First-principles data

With r2SCAN, we obtain for Ca2AgGa7 (space group P4mm) a smallest gallium–gallium separation d_min of 2.47 Å, a closest Ag–Ga contact distance of 2.54 Å, a closest Ca–Ga contact distance of 3.20 Å and a closest Ca–Ag contact distance of 3.22 Å.
Calculations on Ca3Cu2Zn (space group P4/mmm) with r2SCAN yield a closest Ca–Cu contact distance of 3.07 Å and a closest Ca–Zn contact distance of 3.14 Å.
With r2SCAN+U, we obtain for Sr2VF6 (space group P21/c) a closest V–F contact distance of 2.04 Å and a closest Sr–F contact distance of 2.44 Å.
With r2SCAN+rVV10, we obtain for Rb4SiTe4 (space group P42/nmc) a closest Si–Te contact distance of 2.53 Å and a closest Rb–Te contact distance of 3.64 Å.